La2O2(C4O4) (No. 12); DD-r2SCANH with spin-orbit coupling; DD-r²SCANH E_g(min. direct) − E_g(fundamental) 0.19 eV